Simulation summary

Task: estimate the DFT-PBEsol result for YCo$_2$Ge$_2$ in I4/mmm (-3% (001) biaxial strain).
Answer: V/N 14.8 Å³ per atom

Task: estimate the DFT-HSE06 result for CaAgP in F$\bar{4}$3m.
Answer: calculated energy gap 1.36 eV

Task: estimate the r2SCAN+rVV10 result for Rb3TlBr4 in I4/mmm.
Answer: in-plane (ab) hole effective mass 0.48 m0 and hole effective mass along [001] 16 m0

Q: What does r2SCAN+rVV10 give for Y$_2$AtBr$_2$ in C2/m?
A: The valence-band density-of-states effective mass is 11 m0, the effective density of states in the valence band at 300 K is 9.4e+20 cm⁻³ and the energy separation between the two highest valence bands is 0.20 eV.

Q: What does r2SCAN shifted to the HSE06 gap give for K2CuH2F8 in P21/c?
A: The calculated optical absorption onset relative to E$_g$ is 0.05 eV, the E$_{onset}$ (direct absorption, α = 10/μm) is 3.69 eV, the direct optical absorption coefficient α at λ = 589 nm is 0.00 per μm and the ideal solar cell efficiency η (thickness L = 0.5 μm, direct absorption) is 4.6 %.

Q: What does r2SCAN+D4 give for substitutional Se on the S site (next to 1 Zn) in Zn$_2$In$_2$S$_5$ in R3m (1 out of 20)?
A: The substitution energy E$_{sub}$ is 0.42 eV.

Q: What does Boltzmann equation in PET-MAD, on a structure that the potential relaxed and DFT didn't give for Ca$_5$P$_3$O$_{12}$F in P6$_3$/m (temperature: 300)?
A: The isotropic average of the lattice thermal conductivity κ$_l$ at 300 K from MLP-based BTE calculations is 1.37 W/m·K, the κ$_L$ along the highest-κ$_L$ direction (BTE, MLIP, 300 K) is 1.50 W/m·K, the smallest eigenvalue of κ$_{lat}$ (ML potential, phonon BTE, T = 300 K) is 1.31 W/m·K, the max/min LTC anisotropy at 300 K (MLIP-BTE) is 1.14, the κ$_L$,avg (300 K, isotopically pure, BTE, MLIP) is 1.38 W/m·K and the MLIP-BTE average phonon linewidth normalized by frequency at 300 K is 6.05 %.
As measured, it has a thermal conductivity of 2.4 W/(m K) (hexagonal, single crystal).

Q: What does r2SCAN+rVV10 with HSE06 band edges give for substitutional O on the N site in CuC$_3$NH$_4$I in P$\bar{1}$ (μ$_i$ fixed by the host's decomposition phases) (remark: further charges may be stable)?
A: The defect formation energy at mid-gap is 1.39 eV.

Task: estimate the rSCAN result for YAgCuSn in F$\bar{4}$3m.
Answer: heat of formation -0.35 eV per atom

Task: estimate the DFT-r2SCAN result for Rb2HgS2 in Pbcm.
Answer: hole Fröhlich mass 4.7 m0 and electron effective mass in the Fröhlich model 0.62 m0

Q: What does DFT-r2SCAN give for Ca$_4$Pd$_4$As$_3$ in C2/c?
A: The Ca-3d N(E$_F$) per eV per Ca atom is 0.15, the Pd-4d N(E$_F$) per eV per Pd atom is 0.26, the As-4s N(E$_F$) per eV per As atom is 0.023 and the As-4p N(E$_F$) per eV per As atom is 0.41.

Task: estimate the HSE06 with spin-orbit coupling where it matters, at 300 K result for ZnGa$_4$Sb$_4$Te in R3m (carriers: electrons).
Answer: conduction-band DOS effective mass from HSE06 0.11 m0